{"compound": "ordered Mg0.5Zn0.5Te", "space_group": "I-42d, tetragonal", "method": "PBEsol", "unit cell volume (16 atoms) [Å³]": 489.1}